First-principles data

Within DFT-r2SCAN, the MoRh2O6(110) surface (P42/mnm) (terminated by 3 O, with Rh4Mo2O6 beneath) is found to have a scalar surface stress ½ Tr f (positive if tensile) of 0.3 N/m.